DFT results

| Formula | Space group | System | Theory | Tensile surface stress averaged over directions [N/m] |
|---|---|---|---|---|
| Ni3 Pt4 Sn1 | I4/mmm, No. 139 | (101) surface plane, terminated by half a plane of Ni, with Pt beneath | DFT-r2SCAN | 1.6 |
| Ba4Sn2O | P21/m | (001) surface, ending in 2 Ba over Sn | DFT-r2SCAN | 0.7 |
| Co1 Y3 | Pnma, No. 62 | (100) surface plane, terminated by 2 Y, with Co beneath | DFT-r2SCAN | 1.4 |
| La3 Si2 | P4/mbm, No. 127 | (100) surface plane, La-terminated, with Si beneath | DFT-r2SCAN | 0.3 |